DFT results

At the r2SCAN+U level, Bi2FeGaO6 (space group R3, #146) (temperature: 300) shows a relative weight of four-phonon processes in the scattering of heat-conducting phonons at 300 K (r2SCAN+U Boltzmann transport) of 13.4 % and a MFP above which phonons contribute half of κ_L at 300 K from the Boltzmann transport equation with r²SCAN+U of 41.5 nm.
At the r2SCAN+U level, Cs5NiO4 (space group P21/c, #14) (temperature: 300) shows a relative weight of four-phonon processes in the scattering of heat-conducting phonons at 300 K (r2SCAN+U Boltzmann transport) of 13.5 % and a MFP above which phonons contribute half of κ_L at 300 K from the Boltzmann transport equation with r²SCAN+U of 3.8 nm.
At the r2SCAN+U+rVV10 level, CoMoTeO6 (space group P21212, #18) shows a relative weight of four-phonon processes in the scattering of heat-conducting phonons at 300 K (r2SCAN+U Boltzmann transport) of 10.0 % and a MFP above which phonons contribute half of κ_L at 300 K from the Boltzmann transport equation with r²SCAN+U of 12.8 nm.